DFT results

formula	space group	case	method	result
rutile tin dioxide	-	O-site C	r²SCAN	transition level above valence band (+2/-1) 1.53 eV
YPd2Bi intermetallic	Fm-3m	(1 0 0) surface, terminated by half a layer of Pd over YBi	r²SCAN	surface energy 1.04 J/m²
silver copper tin fluoride AgCu2SnF8	C2/m	-	r2SCAN+U	electrons per atom (filled shells, Ag 4d) 9.9; band centre from the Fermi level (filled shells, Ag 4d) -2.21 eV; electrons per atom (filled shells, Cu 3d) 9.5; band centre from the Fermi level (filled shells, Cu 3d) -2.94 eV; electrons per atom (filled shells, Sn 5s) 0.5; band centre from the Fermi level (filled shells, Sn 5s) -10.02 eV
AgGa3As2Se2	P-4m2	-	AMSET without the carriers' screening of phonons (r2SCAN's bands fitted to HSE06's, with spin-orbit coupling)	mobility of electrons at 600 K by AMSET 564 cm²/(V s); Seebeck coefficient with 10¹⁹ electrons per cm³ at 600 K by AMSET -120 μV/K; mobility of electrons at 600 K by AMSET along the second-best axis 618 cm²/(V s); rate at which polar phonons scatter electrons in the pure crystal at 600 K 28.4 per ps; share of polar phonons in the pure crystal's scattering of electrons at 600 K 95 %; ratio of the best axis's peak power factor with electrons at 600 K by AMSET to the worst axis's at that doping 1.3
orthorhombic lanthanum indate	-	In 3d, reference: indium, in space group 139	r²SCAN	binding energy from the valence band top 442.27 eV; binding energy shift -1.63 eV; initial state part of the shift -3.23 eV; screening part of the shift 1.61 eV
barium platinum indium germanide BaPtIn2Ge	I4mm	-	r²SCAN	mean Bader charge (Ba) 1.27 e; mean Bader charge (Pt) -1.31 e; mean Bader charge (In) 0.32 e; mean Bader charge (Ge) -0.61 e
GdFe0.25V0.75O3	Pnma	random solid solution	r2SCAN+U	mean sizes of spin moments in atomic spheres (Gd) 6.85 μB; mean sizes of spin moments in atomic spheres (V) 1.45 μB; mean sizes of spin moments in atomic spheres (Fe) 3.93 μB
Ba0.108Ca0.892O	Fm-3m	random alloy	r²SCAN	formation energy -3.12 eV per atom
Cs3Au2Br	Immm	-	LDA	formation energy -0.76 eV per atom
IrNi4Zn5	P4/mmm	-	PBEsol	lowest optical phonon at the zone centre (negative if imaginary) 71.72 cm⁻¹
Sr8InBi5 intermetallic	I-4	-	r2SCAN+rVV10	electrons per atom (filled shells, In 5s) 1.7; band centre from the Fermi level (filled shells, In 5s) -5.21 eV; electrons per atom (filled shells, In 5p) 2.5; band centre from the Fermi level (filled shells, In 5p) -1.10 eV; electrons per atom (filled shells, Bi 6s) 1.8; band centre from the Fermi level (filled shells, Bi 6s) -9.91 eV
Sr2RhZn3	Pmm2	-	r²SCAN	nearest neighbours (Rh–Zn) 2.47 Å; nearest neighbours (Zn–Zn) 2.55 Å; nearest neighbours (Sr–Rh) 3.25 Å; nearest neighbours (Sr–Zn) 3.25 Å